Simulation summary

According to r2SCAN, Pd2Au3In2 (space group C2/m) has a bulk modulus K of 130 GPa.

According to r2SCAN, PdRuY₂ (space group P4/mmm) has an electron occupation of the 4d subshell per yttrium atom of 2.0, an occupied Y 4d band center relative to the Fermi level of -2.21 eV, an electron occupation of the 4d subshell per ruthenium atom of 7.6, an occupied Ru 4d band center relative to the Fermi level of -1.59 eV, an electron occupation of the 4d subshell per palladium atom of 9.3 and an occupied Pd 4d band center relative to the Fermi level of -3.55 eV.

According to r2SCAN+rVV10, Mo₃C (space group Pnma) has a formation energy from the elements of 0.0 eV per atom.

At the r2SCAN level, Mo₃V₂Nb₃ (space group Immm) shows a Nb 4d partial density of states at the Fermi level per eV per Nb atom of 0.47, a V 3d partial density of states at the Fermi level per eV per V atom of 1.18 and a Mo 4d partial density of states at the Fermi level per eV per Mo atom of 0.50.

At the r2SCAN level, Ta5GeSi2 (space group I4/mcm) (remark: metallic, and in good metals electrons carry most of the heat) shows a ratio of bulk modulus to shear modulus of 1.63, a longitudinal elastic wave velocity (vl) of 5.53 km s⁻¹, a shear wave velocity of 3.21 km s⁻¹, a mean sound velocity vm of 3.56 km s⁻¹, a T_Debye of 421 K and a κph,min of 1.0 W m⁻¹ K⁻¹.

At the GFN1-xTB (tight binding) level, PtS (space group P42/m) (-4.5% uniaxial strain along [110], other dimensions held) shows an E_strain of 21.52 meV/atom and a uniaxial stress σ (positive in tension) of -8.904 GPa.

According to LAK, Sn3Si4Ge7 (space group R3m) (R3m order with 29% unlike pairs) has a formation energy from the elements of 0.1 eV per atom.

At the r2SCAN with HSE06 band edges level, Bi₂Ba₂O₅ (space group P2₁/c) shows a Fermi-level limit for hole doping measured upward from the top of the valence band of 0.85 eV and an n-type doping limit below the CBM of 0.25 eV.

According to r2SCAN+rVV10, the 121Sb Mössbauer parameters of Y₂La₃Sb₃ (space group P6₃/mcm) has an antimony isomer shift referenced to InSb of 1.39 mm/s, an e²qQ for Sb of 3.34 mm/s and a principal EFG component Vzz at the Sb site of -7.62 ×10²¹ V/m².

At the r2SCAN+rVV10 with HSE06 band edges level, cubic HfO₂ (110)/rhombohedral TeO₃ (01-12) shows a VBM of HfO₂ relative to TeO₃ of 1.67 eV and a CBM of HfO₂ relative to TeO₃ of 3.96 eV.

According to r2SCAN+rVV10 shifted to the HSE06 gap, ordered Cd₀.₅Zn₀.₅Te (space group P-4m2) has a n⊥c (λ = 589 nm) of 3.05 and a RI at 589 nm (along c) of 3.09.

According to r2SCAN, BeZn₃S₄ (space group I-42m) has a formation energy from the elements of -1.0 eV per atom.